tetragonal Y<sub>5</sub>Rh<sub>2</sub>Pd (I4/mcm) by r2SCAN meta-GGA => volume of the conventional unit cell 770.6 Å³, number of atoms in the cell 32